PET-MAD-S 1.6 (machine-learned potential) run on AlAg6 in No. 139 finished: volume of the unit cell = 238.6 Å³, number of formula units Z = 2, volume per atom = 17.04 Å³
r²SCAN+D4 run on AlSb in No. 216 finished: volume of the unit cell (Z = 4) = 234.0 Å³
r²SCANh run on ZnMg2O3 in No. 131 finished: volume of the unit cell = 172.3 Å³, number of atoms in the cell = 12
DFT-r2SCAN run on In2PdRh in No. 225 finished: volume of the unit cell = 270.9 Å³, number of formula units Z = 4
BEEF-vdW run on Hg2Pt in No. 123 finished: volume of the unit cell = 72.33 Å³, number of atoms in the cell = 3
PBE+D3 run on Sn2GeSi in No. 8 finished: volume of the unit cell = 183.8 Å³, number of formula units Z = 2
rigid-ion Morse (force field) run on ordered Ge0.5Si0.5O2 in No. 47 finished: volume of the unit cell (12 atoms) = 106.6 Å³
r²SCAN+rVV10 run on InAg2SbO6 in No. 62 finished: volume of the unit cell = 521.2 Å³, number of atoms in the cell = 40, volume per atom = 13.03 Å³